First-principles data

1. Ca2LaRh in Pnma: r2SCAN field gradient Vzz (Ca) -1.56 ×10²¹ V/m², field gradient's asymmetry (Ca) 0.84, quadrupole coupling size (Ca) 1.54 MHz, highest NQR line (Ca) 0.306 MHz, field gradient Vzz (La) 10.2 ×10²¹ V/m², field gradient's asymmetry (La) 0.20
2. intermetallic Sc6Mg5Ga in Cmmm: r2SCAN field gradient Vzz (Ga) 0.73 ×10²¹ V/m², field gradient's asymmetry (Ga) 0.17, quadrupole coupling size (Ga) 3.03 MHz, highest NQR line (Ga) 1.52 MHz
3. intermetallic LaPd2Au in R-3m: r2SCAN field gradient Vzz (La) -10.6 ×10²¹ V/m², field gradient's asymmetry (La) 0.00, quadrupole coupling size (La) 53.0 MHz, highest NQR line (La) 11.4 MHz, field gradient Vzz (Pd) 13.8 ×10²¹ V/m², field gradient's asymmetry (Pd) 0.00
4. NaBrF6 in R-3: r2SCAN field gradient Vzz (Na) -0.20 ×10²¹ V/m², field gradient's asymmetry (Na) 0.00, quadrupole coupling size (Na) 0.504 MHz, highest NQR line (Na) 0.252 MHz, field gradient Vzz (Br) -0.24 ×10²¹ V/m², field gradient's asymmetry (Br) 0.00
5. MgScAlO4 (magnesium scandium aluminum oxide) in R3m: r2SCAN field gradient Vzz (Mg) 0.58 ×10²¹ V/m², field gradient's asymmetry (Mg) 0.00, quadrupole coupling size (Mg) 2.79 MHz, highest NQR line (Mg) 0.836 MHz, field gradient Vzz (Sc) 4.07 ×10²¹ V/m², field gradient's asymmetry (Sc) 0.00
6. Mg2TeSe in R-3m: r2SCAN field gradient Vzz (Mg) 0.015 ×10²¹ V/m², field gradient's asymmetry (Mg) 0.00, quadrupole coupling size (Mg) 0.074 MHz, highest NQR line (Mg) 0.022 MHz, field gradient Vzz (Te) 7.47 ×10²¹ V/m², field gradient's asymmetry (Te) 0.00
7. URuSb in P-62m: r2SCAN field gradient Vzz (Sb) 8.19 ×10²¹ V/m², field gradient's asymmetry (Sb) 0.57, quadrupole coupling size (Sb) 108 MHz, highest NQR line (Sb) 30.6 MHz
8. KPu2I6 in P-31m: r2SCAN+U field gradient Vzz (K) -0.095 ×10²¹ V/m², field gradient's asymmetry (K) 0.54, quadrupole coupling size (K) 0.138 MHz, highest NQR line (K) 0.072 MHz, field gradient Vzz (I) -13.0 ×10²¹ V/m², field gradient's asymmetry (I) 0.15